Crystal  Space group  System  Theory  Remark  Calculated band gap [eV]
BaSrLaRuO6  R3  +3% [11-20] uniaxial strain  SCAN0  not the ground state  3.59
Ga2SSe2  P-3m1  -  HSE12  -  0.70
In3Al3P5Sb  P3m1  ε_biax = -1.5% in the (10-10) plane  hybrid DFT (HSE06)  -  0.00
intermetallic MnZn  P4/nmm  -  DFT (r2SCAN)  -  0.00
K3Pr2SmSe6 (potassium praseodymium samarium selenide)  C2/m  -  hybrid DFT (HSE06)  4f levels left out  2.63
intermetallic Y3Rh2IrZn3  P-62m  -  DFT (r2SCAN)  -  0.00
BaRuO3  P21/m  on the lattice of SrRuO3  SCAN+rVV10  -  0.77
Pr21Fe8C12Bi7  Fm-3m  -  DFT (r2SCAN)  4f levels left out  0.00
Ni2SeO  Fmmm  -  hybrid DFT (HSE06)  doubtful  1.41
BaLaMnSe3 (barium lanthanum manganese selenide)  Cmcm  -  hybrid DFT (HSE06)  -  0.00
Al4PAs2Sb  I-42m  (100) surface, 14.4 Å film  hybrid DFT (HSE06)  -  0.80
Sc6SeS5  C2/m  -  hybrid DFT (HSE06)  -  0.00